Calculated properties

Crystal  Space group  Functional  Result
Cu₂AuF₈  C2/m, No. 12  r²SCAN+U+rVV10  energy above the convex hull 159 meV atom⁻¹; N(E_F) 0.17 per eV per atom; Sommerfeld parameter γ from the bare DOS at E_F 4.4 mJ/(mol K²); D_calc 5.57 g/cc; DFT+SOC formation energy -1.370 eV/atom
La₂Rh₃AuGe₄  P4̄m2, No. 115  r2SCAN  energy above the convex hull 57 meV atom⁻¹; atomization energy per atom 5.15 eV/atom; N(E_F) 0.60 per eV per atom; Sommerfeld parameter γ from the bare DOS at E_F 14.0 mJ/(mol K²); D_calc 9.29 g/cc; DFT+SOC formation energy -0.845 eV/atom
BaPt₂In  P6₃/mmc, No. 194  r2SCAN  energy above the convex hull 37 meV atom⁻¹; atomization energy per atom 4.73 eV/atom; N(E_F) 0.37 per eV per atom; Sommerfeld parameter γ from the bare DOS at E_F 3.48 mJ/(mol K²); D_calc 10.24 g/cc; DFT+SOC formation energy -0.740 eV/atom
Zr₆MnSn₂  P6̄2m, No. 189  r2SCAN  energy above the convex hull 22 meV atom⁻¹; atomization energy per atom 5.26 eV/atom; N(E_F) 0.75 per eV per atom; Sommerfeld parameter γ from the bare DOS at E_F 15.93 mJ/(mol K²); D_calc 7.02 g/cc; DFT+SOC formation energy -0.384 eV/atom
La₃SiTe₂  Fddd, No. 70  r²SCAN+rVV10  energy above the convex hull 0.0 meV atom⁻¹; atomization energy per atom 5.33 eV/atom; N(E_F) 0.38 per eV per atom; Sommerfeld parameter γ from the bare DOS at E_F 5.34 mJ/(mol K²); D_calc 5.91 g/cc; DFT+SOC formation energy -1.573 eV/atom
Sc5NiGa2  Pbam  r2SCAN  energy above the convex hull 56 meV atom⁻¹; atomization energy per atom 4.30 eV/atom; N(E_F) 0.69 per eV per atom; Sommerfeld parameter γ from the bare DOS at E_F 12.96 mJ/(mol K²); D_calc 4.47 g/cc
ZrTi3Pd2  P4mm  r2SCAN  energy above the convex hull 14 meV atom⁻¹; atomization energy per atom 5.11 eV/atom; N(E_F) 0.73 per eV per atom; Sommerfeld parameter γ from the bare DOS at E_F 10.32 mJ/(mol K²); D_calc 7.30 g/cc
HfTiSb  P4/nmm, No. 129  r2SCAN  energy above the convex hull 0.0 meV atom⁻¹; atomization energy per atom 5.12 eV/atom; N(E_F) 0.60 per eV per atom; Sommerfeld parameter γ from the bare DOS at E_F 4.29 mJ/(mol K²); D_calc 9.59 g/cc; DFT+SOC formation energy -0.587 eV/atom
Na₃Cl  P4/mmm, No. 123  r²SCAN+rVV10  energy above the convex hull 142 meV atom⁻¹; atomization energy per atom 2.11 eV/atom; N(E_F) 0.28 per eV per atom; Sommerfeld parameter γ from the bare DOS at E_F 2.64 mJ/(mol K²); D_calc 1.50 g/cc
CaHf₂Zn₉  R3̄m, No. 166  r2SCAN  energy above the convex hull 7 meV atom⁻¹; atomization energy per atom 2.61 eV/atom; N(E_F) 0.43 per eV per atom; Sommerfeld parameter γ from the bare DOS at E_F 12.2 mJ/(mol K²); D_calc 8.30 g/cc; DFT+SOC formation energy -0.268 eV/atom
Pa4TcTe2Se  P2/m  r²SCAN+rVV10  energy above the convex hull 59 meV atom⁻¹; atomization energy per atom 6.00 eV/atom; N(E_F) 1.33 per eV per atom; Sommerfeld parameter γ from the bare DOS at E_F 25.04 mJ/(mol K²); D_calc 10.84 g/cc; DFT+SOC formation energy -0.801 eV/atom
CaScNi2Si4  Amm2  r2SCAN  energy above the convex hull 10 meV atom⁻¹; atomization energy per atom 4.94 eV/atom; N(E_F) 0.33 per eV per atom; Sommerfeld parameter γ from the bare DOS at E_F 6.24 mJ/(mol K²); D_calc 4.17 g/cc
La6Cu2Ag  Immm  r2SCAN  energy above the convex hull 31 meV atom⁻¹; atomization energy per atom 3.91 eV/atom; N(E_F) 1.12 per eV per atom; Sommerfeld parameter γ from the bare DOS at E_F 23.76 mJ/(mol K²); D_calc 6.61 g/cc
Sr₂YScS₄  P2/m, No. 10  r2SCAN  energy above the convex hull 67 meV atom⁻¹; atomization energy per atom 5.21 eV/atom; N(E_F) 0.40 per eV per atom; Sommerfeld parameter γ from the bare DOS at E_F 7.52 mJ/(mol K²); D_calc 3.97 g/cc
La₂CeNpN₄  P2/m, No. 10  r2SCAN  energy above the convex hull 0.0 meV atom⁻¹; atomization energy per atom 6.02 eV/atom; N(E_F) 0.48 per eV per atom; Sommerfeld parameter γ from the bare DOS at E_F 9.04 mJ/(mol K²); D_calc 8.72 g/cc; DFT+SOC formation energy -1.601 eV/atom
U₂Al₃C₄  P6₃/mmc, No. 194  r2SCAN  energy above the convex hull 20 meV atom⁻¹; atomization energy per atom 6.10 eV/atom; N(E_F) 0.74 per eV per atom; Sommerfeld parameter γ from the bare DOS at E_F 15.66 mJ/(mol K²); D_calc 8.43 g/cc; DFT+SOC formation energy -0.326 eV/atom